* CaPbGeO5 (C2/c, No. 15): r²SCAN shifted to the HSE06 gap principal refractive index at 589 nm (axis close to the bc-plane normal) 1.98, refractive index along the b axis at 589 nm 2.01, index of refraction at 589 nm for light polarized 5° from the c-axis 2.02
* Na3Mg2MoO6 (C2/m, No. 12): r²SCAN+U shifted to the HSE06 gap n(589 nm) nearly ⊥ ab 1.94, refractive index along the b axis at 589 nm 2.18, RI at 589 nm (vibration direction 8° from a) 2.24
* NaLiTlBr3 (P21/m, No. 11): r²SCAN+rVV10 shifted to the HSE06 gap index of refraction at 589 nm for light polarized 31° from the c-axis 1.89, refractive index along the b axis at 589 nm 1.93, RI at 589 nm (vibration direction 17° from a) 1.95
* BaSrBr2F2 (P4mm): r²SCAN shifted to the HSE06 gap RI at 589 nm (polarization ⊥ c) 1.79, real part of the refractive index for E ∥ c at 589 nm 1.77
* Mg2CrTaO6 (P21/m, No. 11): r²SCAN+U shifted to the HSE06 gap refractive index along the b axis at 589 nm 2.08, RI at 589 nm (vibration direction 33° from a) 2.10, index of refraction at 589 nm for light polarized 32° from the c-axis 2.12
* SrCoNbO5 (C2/c, No. 15): r²SCAN+U shifted to the HSE06 gap index of refraction at 589 nm for light polarized 28° from the c-axis 2.18, refractive index along the b axis at 589 nm 2.28, RI at 589 nm (vibration direction 50° from a) 2.28
* KRhHCl6 (P1): r²SCAN+rVV10 shifted to the HSE06 gap index of refraction at 589 nm for light polarized 10° from the c-axis 0.62, 589 nm refractive index along an indicatrix axis inclined at 57° to b 1.48, RI at 589 nm (vibration direction 30° from a) 2.02
* KPrO2 (R-3m, No. 166): r²SCAN shifted to the HSE06 gap RI at 589 nm (polarization ⊥ c) 1.91, real part of the refractive index for E ∥ c at 589 nm 1.81
* Ba2NdPaAs4 (P2/m, No. 10): r²SCAN+rVV10 shifted to the HSE06 gap RI at 589 nm (vibration direction 25° from a) 3.36, index of refraction at 589 nm for light polarized 44° from the c-axis 3.21, refractive index along the b axis at 589 nm 3.51
* Ba4(CN2)N2 (Pnma, No. 62): r²SCAN shifted to the HSE06 gap a-axis refractive index at 589 nm 2.77, refractive index along the b axis at 589 nm 2.65, real part of the refractive index for E ∥ c at 589 nm 2.58
* Nb2FeNiSn2 (I-42d, No. 122): r²SCAN shifted to the HSE06 gap RI at 589 nm (polarization ⊥ c) 5.69, real part of the refractive index for E ∥ c at 589 nm 6.66
* Pb2O3 (R-3c, No. 167): r²SCAN shifted to the HSE06 gap RI at 589 nm (polarization ⊥ c) 3.82, real part of the refractive index for E ∥ c at 589 nm 3.01
* Cs2NaAu3F12 (R-3, No. 148): r²SCAN shifted to the HSE06 gap RI at 589 nm (polarization ⊥ c) 1.58, real part of the refractive index for E ∥ c at 589 nm 1.67
* Ca3CoN3 (Cmcm, No. 63): r²SCAN shifted to the HSE06 gap a-axis refractive index at 589 nm 3.67, refractive index along the b axis at 589 nm 3.02, real part of the refractive index for E ∥ c at 589 nm 2.37
* SbClF8 (P-1): r²SCAN+rVV10 shifted to the HSE06 gap 589 nm refractive index along an indicatrix axis inclined at 30° to b 1.43, RI at 589 nm (vibration direction 32° from a) 1.58, index of refraction at 589 nm for light polarized 8° from the c-axis 1.63
* BaO (P63/mmc, No. 194): r²SCAN shifted to the HSE06 gap RI at 589 nm (polarization ⊥ c) 2.00, real part of the refractive index for E ∥ c at 589 nm 2.01 [expt.: BaO (Fm-3m): refractive index = 1.98 (at 589.3 nm, 293 K), refractive index = 1.98 (at 589 nm, made by fusion)]
* Sr4NpN5 (I4, No. 79): r²SCAN shifted to the HSE06 gap with spin–orbit coupling RI at 589 nm (polarization ⊥ c) 2.67, real part of the refractive index for E ∥ c at 589 nm 2.58
* Tl2CuBr4 (P4/mmm): r²SCAN+rVV10 shifted to the HSE06 gap RI at 589 nm (polarization ⊥ c) 1.37, real part of the refractive index for E ∥ c at 589 nm 2.01
* NaTl3Np2S6 (C2/m, No. 12): r²SCAN+rVV10 shifted to the HSE06 gap 589 nm refractive index along an indicatrix axis inclined at 39° to b 2.89, index of refraction at 589 nm for light polarized 41° from the c-axis 2.90, RI at 589 nm (vibration direction 7° from a) 3.17
* CaSnCl4 (C2/m, No. 12): r²SCAN+rVV10 shifted to the HSE06 gap principal refractive index at 589 nm (axis close to the bc-plane normal) 1.92, refractive index along the b axis at 589 nm 2.01, index of refraction at 589 nm for light polarized 4° from the c-axis 2.04
* Cu2ZnO4 (P-1, No. 2): r²SCAN shifted to the HSE06 gap RI at 589 nm (vibration direction 9° from a) 3.12, refractive index n for 589 nm light polarised nearly perpendicular to (010) 3.73, n(589 nm) nearly ⊥ ab 3.87
* BaLaBi2S6 (P21/c, No. 14): r²SCAN shifted to the HSE06 gap with spin–orbit coupling refractive index along the b axis at 589 nm 3.29, n(589 nm, E ⊥ ab) 3.71, a-axis refractive index at 589 nm 3.96
* NaBiH2F8 (P-1, No. 2): r²SCAN+rVV10 shifted to the HSE06 gap RI at 589 nm (vibration direction 40° from a) 1.47, index of refraction at 589 nm for light polarized 34° from the c-axis 1.50, 589 nm refractive index along an indicatrix axis inclined at 44° to b 1.52
* Ba6N3HCl2 (P-3m1): r²SCAN+rVV10 shifted to the HSE06 gap RI at 589 nm (polarization ⊥ c) 2.46, real part of the refractive index for E ∥ c at 589 nm 2.47
* Cs2HfF6 (P-3m1, No. 164): r²SCAN shifted to the HSE06 gap RI at 589 nm (polarization ⊥ c) 1.52, real part of the refractive index for E ∥ c at 589 nm 1.51
* Pr5As2O10Cl (C2/m): r²SCAN shifted to the HSE06 gap index of refraction at 589 nm for light polarized 7° from the c-axis 1.99, refractive index along the b axis at 589 nm 2.04, principal refractive index at 589 nm (axis close to the bc-plane normal) 2.07
* KNa2NpI6 (R3, No. 146): r²SCAN+rVV10 shifted to the HSE06 gap RI at 589 nm (polarization ⊥ c) 1.84, real part of the refractive index for E ∥ c at 589 nm 1.87
* C10H8Cl2Cu2N2 (P21/c, No. 14): r²SCAN+rVV10 shifted to the HSE06 gap RI at 589 nm (vibration direction 19° from a) 1.83, index of refraction at 589 nm for light polarized 20° from the c-axis 2.05, refractive index along the b axis at 589 nm 3.14
* C18H24FeN14O6 (R-3, No. 148): r²SCAN+rVV10 shifted to the HSE06 gap RI at 589 nm (polarization ⊥ c) 1.75, real part of the refractive index for E ∥ c at 589 nm 1.72
* TlNpF5 (Immm): r²SCAN shifted to the HSE06 gap a-axis refractive index at 589 nm 1.48, refractive index along the b axis at 589 nm 1.51, real part of the refractive index for E ∥ c at 589 nm 1.53
* YAuS2 (C2/c, No. 15): r²SCAN+rVV10 shifted to the HSE06 gap index of refraction at 589 nm for light polarized 15° from the c-axis 2.56, refractive index along the b axis at 589 nm 2.62, RI at 589 nm (vibration direction 27° from a) 2.96
* K2AgYBr6 (P21/c): r²SCAN+rVV10 shifted to the HSE06 gap RI at 589 nm (vibration direction 20° from a) 1.87, refractive index along the b axis at 589 nm 1.88, index of refraction at 589 nm for light polarized 53° from the c-axis 1.88